[SevenNet-0 (machine-learned potential)] RuPd5 (P-62m): cell volume (Z = 1) = 91.75 Å³, volume per atom = 15.29 Å³
[PET-OMat-S (machine-learned potential)] IrV2RuO6 (R3, no. 146): cell volume (hexagonal axes) = 321.1 Å³, number of formula units Z = 3
[DFT-r2SCAN] Mg3NpN4 (I4/mmm, no. 139): cell volume (16 atoms) = 179.7 Å³
[SevenNet-0 (machine-learned potential)] Ba3TaHf2O9 (P4/mmm, no. 123): cell volume = 219.3 Å³, number of atoms in the cell = 15
[revTPSS] rock-salt ThN (Fm-3m, no. 225): cell volume = 137.0 Å³, number of atoms in the cell = 8
[DFT-r2SCAN] Ta3NbAsP3 (Cm, no. 8): cell volume = 259.0 Å³, number of formula units Z = 2, volume per atom = 16.19 Å³
[MS2] Heusler Mn2VGa (Fm-3m, no. 225): cell volume (16 atoms) = 193.3 Å³
[DFT-r2SCAN] La3Mg3TlIn2 (P-62m, no. 189): cell volume = 258.4 Å³, number of atoms in the cell = 9
[DFT-r2SCAN] CaBi2O4 (C2/m): cell volume = 490.8 Å³, number of formula units Z = 4, volume per atom = 17.53 Å³
[DFT-r2SCAN] KCu6O8 (P42/nmc): cell volume = 540.6 Å³, number of atoms in the cell = 30, volume per atom = 18.02 Å³
[DFT-HSE06] Na2AgBi (Cmcm, no. 63): cell volume (16 atoms) = 445.6 Å³
[PBE+U] Gd2AuP2As (Pnma, no. 62): cell volume = 520.3 Å³, number of atoms in the cell = 24
[DFT-PBE] SnGe2Se2Te (P3m1, no. 156): cell volume = 159.5 Å³, number of formula units Z = 1
[rVV10] ZrSn3S7Se (P3m1): cell volume = 286.6 Å³, number of formula units Z = 1
[DFT-HSE06] Ac3FeAl2O9 (P-3m1, no. 164): cell volume (Z = 1) = 176.4 Å³, volume per atom = 11.76 Å³
[BEEF-vdW] CrAu4Mg3 (I4/mmm, no. 139) (remark: not the ground state): cell volume = 292.0 Å³, number of formula units Z = 2
[rSCAN] Ta2WIr (Fm-3m, no. 225): cell volume (16 atoms) = 262.1 Å³
[r2SCAN+rVV10] CsNO3 (Pnma, no. 62): cell volume (20 atoms) = 354.8 Å³
[PET-OMAD-S (machine-learned potential)] Na2InH5 (P4/mmm, no. 123): cell volume = 115.4 Å³, number of atoms in the cell = 8
[r2SCAN+rVV10] RbNaO (P4/nmm, no. 129): cell volume (6 atoms) = 104.5 Å³
[DFT-r2SCAN] AuScSnS3 (Cmcm): cell volume = 537.8 Å³, number of formula units Z = 4
[r2SCAN+rVV10] monoclinic GeAs (C2/m, no. 12): cell volume = 566.2 Å³, number of atoms in the cell = 24
[DFT-r2SCAN] ZrPd2Au (I4/mmm, no. 139): cell volume (Z = 2) = 133.7 Å³
[PET-OMAD-S (machine-learned potential)] Ba3Sr3Zn2CdGa3 (Imm2, no. 44): cell volume (Z = 2) = 736.3 Å³
[vdW-DF-C09] MgY2ScN (P4/mmm, no. 123): cell volume (Z = 1) = 105.0 Å³
[DFT-HSE06] HfSi2 (P6_222, no. 180): cell volume = 144.4 Å³, number of atoms in the cell = 9
[r2SCAN+rVV10] In2SnBr6 (R3, no. 146): cell volume (hexagonal axes) = 875.3 Å³, number of atoms in the cell = 27
[r2SCAN+U] MoO(OH) (Cmc21): cell volume (16 atoms) = 169.9 Å³
[DFT-r2SCAN] FeAl (R-3m, no. 166): cell volume (hexagonal axes) = 1026 Å³, number of formula units Z = 39
[DFT-r2SCAN] BaSi6N8O (Imm2, no. 44): cell volume (32 atoms) = 381.9 Å³
[DFT-PBEsol] LaO (Fm-3m, no. 225): cell volume (8 atoms) = 132.0 Å³
[DFT-r2SCAN] RaLaCuSe3 (Cmcm, no. 63): cell volume = 696.2 Å³, number of formula units Z = 4